Computed values

AlN by r2SCAN → unit cell volume 41.62 Å³, number of atoms in the cell 4
Cs2CuBrCl6 (I4/mmm) by MACE-MPA-0 (machine-learned potential) → unit-cell volume (Z = 2) 666.1 Å³
Rb4Ge(P2S6)2 (C2/c) by revPBE+D3 → volume of the conventional unit cell (84 atoms) 2223 Å³
Cu6SnO8 (Fm-3m) by r²SCAN+D3(BJ) → unit cell volume (Z = 4) 759.4 Å³